{"compound": "Pb2Si5Ge5", "space_group": "Pm", "system": "1 + 1 superlattice", "method": "DFT-LDA", "remark": "doubtful: it includes the strain energy of another functional's geometry", "ΔH_f [eV/atom]": 0.18}
{"compound": "V12CrGa3", "space_group": "Pmmm", "method": "r2SCAN meta-GGA", "magnetization M [μB per atom]": 0.25}
{"compound": "C₁₀H₁₀Cl₂CdN₆O₂", "space_group": "P1̄", "method": "HSE06+D3", "crystallographic density D_x [g/cm3]": 2.113, "average nearest-neighbor distance ⟨d_NN⟩ [angstrom]": 1.277, "lattice parameter a [angstrom]": 3.756, "b [angstrom]": 6.482, "lattice parameter c [angstrom]": 14.22, "⟨d_NN⟩ (Cd site, 6-fold coordination) [angstrom]": 2.554}
{"compound": "amorphous SiO2/HfO2 with an oxide layer of Na", "method": "r2SCAN meta-GGA", "remark": "a learned potential made the glass", "Δt (thickness added to the stack) [angstrom]": 1.55, "formation energy per cation from the crystalline oxide [eV]": -1.29}
{"compound": "β-Y₂Si₂O₇", "space_group": "C2/m", "system": "Al atom occupying a Si lattice site", "method": "HSE06 hybrid DFT", "remark": "further charges may be stable", "(0/−1) acceptor level above the valence band [eV]": 1.12, "(0/−1) acceptor level below the conduction band [eV]": 5.48}
{"compound": "Fe₂AgS₃ (iron silver sulfide)", "space_group": "Cmce", "system": "Cd atom occupying an Ag lattice site, substituted fraction x = 1/4", "method": "HSE06 hybrid DFT", "energy of substitution [eV]": -0.61}
{"compound": "Mo₆Ni₃IrN₂ (molybdenum nickel iridium nitride)", "space_group": "P2₁", "method": "r2SCAN meta-GGA", "(ρλ)_max (worst transport axis) [×10⁻¹⁶ Ω m²]": 29.6}
{"compound": "HfTe2", "space_group": "P63mc", "method": "r2SCAN+rVV10", "bulk modulus K [GPa]": 27}
{"compound": "YCoAl₂ intermetallic", "space_group": "Cmcm", "method": "r2SCAN meta-GGA", "superconducting energy gap [meV]": 0.10, "London length λ_L [nm]": 64, "ξ [nm]": 480, "phonon-enhanced Sommerfeld coefficient [mJ/(K² mol of formula units)]": 10, "total DOS at the Fermi level (both spins) [per eV per atom]": 0.75, "intraband plasma frequency Ω_p [eV]": 3.7}
{"compound": "Eu₃SbO₆", "space_group": "R3̄", "method": "r2SCAN meta-GGA", "DOS(E_F) (with SOC) [per eV per atom]": 1.40}
{"compound": "Sc₂O₃ (110) deposited on SiO₂ (100) [I4̄2d]", "method": "r2SCAN+rVV10", "shortest nearest-neighbour distance across the interface [angstrom]": 1.61}
{"compound": "GaAl2N3", "space_group": "Cm", "system": "Si on Al's site, site 2a at 0.67 0 0.33", "method": "r2SCAN with HSE06 band edges", "(+1/0) donor level above the valence band [eV]": 4.63, "(+1/0) donor level below the conduction band [eV]": 0.05}
{"compound": "PdCu₂Sb₂ (palladium copper antimonide)", "space_group": "P3̄m1", "method": "r2SCAN+rVV10", "crystallographic density D_x [g/cm3]": 8.65, "signed distance to the hull of all other phases (positive above) [meV/atom]": 184, "cohesive energy E_c [eV/atom]": 3.69, "DOS at the Fermi level [per eV per atom]": 0.38}
{"compound": "ordered Mg₀.₅Zn₀.₅Zr₃", "space_group": "P4/mmm", "method": "r2SCAN meta-GGA", "wavelength at the reflectance minimum [nm]": 420, "reflectivity at the dip [%]": 49}
{"compound": "Ca₂MgBiN (calcium magnesium bismuth nitride)", "space_group": "P4/mmm", "system": "temperature: 300 K", "method": "r2SCAN meta-GGA", "remark": "metallic, and in good metals electrons carry most of the heat; the lattice part leaves out scattering by electrons, so may be too high", "phonon thermal conductivity in the a direction inside one 100 nm grain [W/(m·K)]": 3.3, "phonon thermal conductivity in the b direction inside one 100 nm grain [W/(m·K)]": 3.3, "intragranular κ_lat along the c axis (grain size 100 nm) [W/(m·K)]": 4.3}
{"compound": "C₁₈H₁₄ClNO₄", "space_group": "P1̄", "method": "r2SCAN+rVV10", "energy above hull (E_hull) [meV/atom]": 253, "cohesive energy E_c [eV/atom]": 5.19, "crystallographic density D_x [g/cm3]": 1.55}
{"compound": "TbTiSi (terbium titanium silicide)", "space_group": "P4/nmm", "method": "r2SCAN meta-GGA", "remark": "4f moments left out", "d ln μ/d ln V of the magnetic moment μ": 0.48, "hydrostatic bulk modulus [GPa]": 92.8}
{"compound": "NaSbO₃", "space_group": "Cmcm", "method": "r2SCAN meta-GGA", "calculated E_gap [eV]": 1.61, "observed": "NaSbO3 (ilmenite, R-3): band gap 3.6 eV"}
{"compound": "La4FeSn", "space_group": "Immm", "method": "r2SCAN meta-GGA", "n(La 5d) per atom summed over filled states": 2.3, "centroid of the occupied La 5d PDOS (E_F = 0) [eV]": -1.48, "n(La 4f) per atom summed over filled states": 0.2, "centroid of the occupied La 4f PDOS (E_F = 0) [eV]": -1.11, "n(Fe 3d) per atom summed over filled states": 6.7, "centroid of the occupied Fe 3d PDOS (E_F = 0) [eV]": -2.28}
{"compound": "Ca₃AlSb₃ (calcium aluminum antimonide)", "space_group": "Pnma", "method": "r2SCAN+rVV10", "magnetization M [μB per atom]": 0.00}
{"compound": "La₂Ir₂Au intermetallic", "space_group": "Immm", "method": "r2SCAN meta-GGA", "ΔH_f [eV/atom]": -0.75}
{"compound": "Cu₂CoAs₂O₈", "space_group": "P1̄", "method": "r2SCAN+U", "magnetization M [μB per atom]": 0.00}
{"compound": "AgRu₂P₄O₁₄", "space_group": "P1̄", "system": "temperature: 300 K", "method": "r2SCAN meta-GGA", "lattice thermal conductivity at a grain size of 100 nm [W/(m·K)]": 1.9, "constant-volume heat capacity [MJ/(m³ K)]": 2.19}
{"compound": "BaRhAgSb₂ (barium rhodium silver antimonide)", "space_group": "P4/nmm", "method": "r2SCAN+rVV10", "calculated E_gap [eV]": 0.00}